Computed values

At the r²SCAN+D4 level, CaGa2SiP4 [I-42m] shows a conduction-band effective mass of 0.14 m_e.

At the r²SCAN+rVV10 level, rhombohedral Sc2 Te3 [R-3, #148] shows a Pugh's ratio B/G of 1.49, a longitudinal speed of sound of 3.90 km/s, a transverse sound velocity of 2.32 km/s, a Debye-averaged speed of sound of 2.57 km/s, a Debye temp. of 246 K and an amorphous limit of the lattice thermal conductivity of 0.49 W/m·K.